Computed values

Crystal; Space group; Functional; Remark; Result
Cd2Cu4Si2Te3S5; Pm, no. 6; SevenNet-l3i5+D3(BJ) (machine-learned potential); -; "unit-cell volume 346.8 Å³; number of atoms in the cell 16"
Sc2SrBaSe6; Cm, no. 8; DFT (r2SCAN); -; "cell volume V 594.0 Å³; number of formula units Z 2; volume per atom 29.70 Å³"
ScZn2; P-62m; DFT (PBEsol); -; "volume of the unit cell 149.3 Å³; number of atoms in the cell 9"
Ti2KF6; Fm-3m, no. 225; DFT (r2SCAN); -; "conventional cell volume 532.8 Å³; number of atoms in the cell 36; volume per atom 14.80 Å³"
MgO4; P2/m; DFT (LDA); doubtful: it relaxed to a cell whose proportions differ from the given one's by over 8%; conventional cell volume (Z = 1) 50.50 Å³
Al2Mg2Te2Se3; C2/m, no. 12; rev-vdW-DF2; -; unit cell volume (Z = 2) 463.4 Å³
Ga2ZnAu8; P-1, no. 2; DFT (r2SCAN); -; "unit cell volume 191.2 Å³; number of atoms in the cell 11"
Zn6MgTe7; R3m, no. 160; PET-OMat-S (machine-learned potential); -; volume of the conventional unit cell (hexagonal axes, Z = 3) 1270 Å³
Hg4SSe2Te; Pm, no. 6; PET-OMat-S (machine-learned potential); -; "unit-cell volume (8 atoms) 250.6 Å³; volume per atom 31.33 Å³"
LiFeO4; P42/n, no. 86; hybrid DFT (HSE06); -; "unit cell volume (Z = 2) 162.6 Å³; volume per atom 13.55 Å³"
V3ZrTi4C4; R3m, no. 160; r2SCAN+SOC; -; "volume of the unit cell (hexagonal axes, 36 atoms) 462.3 Å³; volume per atom 12.84 Å³"
NiPtMo2; Pmmm, no. 47; BEEF-vdW; -; "unit cell volume 58.07 Å³; number of atoms in the cell 4"
Ge2Se3; Cmc21, no. 36; r2SCAN+rVV10; -; "unit-cell volume 510.6 Å³; number of formula units Z 4"
Rb2Bi3; Fmmm; r2SCAN+rVV10; -; "unit cell volume 1689 Å³; number of atoms in the cell 40"
InB2AsSb2; I-4m2; PET-MAD-S 1.6 (machine-learned potential); -; "unit cell volume 263.7 Å³; number of atoms in the cell 12; volume per atom 21.97 Å³"
bixbyite Nd2O3; -; hybrid DFT (HSE06); -; "cell volume (80 atoms) 1374 Å³; volume per atom 17.18 Å³"
wurtzite BeO; P63mc; MS-B86bl; -; cell volume (4 atoms) 28.17 Å³
In5PtBa; P4/mmm, no. 123; DFT (PBEsol); -; "cell volume 178.1 Å³; number of formula units Z 1"
MoBa2O4; I4/mmm, no. 139; PET-MAD-S 1.6 (machine-learned potential); -; unit cell volume (Z = 2) 217.0 Å³
CaGaInS4; P4/nbm; DFT (r2SCAN); -; unit cell volume (14 atoms) 326.0 Å³
Pb5S4Te; P-1; PET-OMat-S (machine-learned potential); -; "conventional cell volume (10 atoms) 286.5 Å³; volume per atom 28.65 Å³"
K4SiSeS3; P-43n, no. 218; r2SCAN+rVV10; -; "unit cell volume 2056 Å³; number of atoms in the cell 72"
Cd4ZnHgSe6; P1; revPBE0; -; "volume of the conventional unit cell (Z = 1) 342.5 Å³; volume per atom 28.54 Å³"
Mo; -; DFT (PBEsol); -; "unit cell volume 30.67 Å³; number of atoms in the cell 2"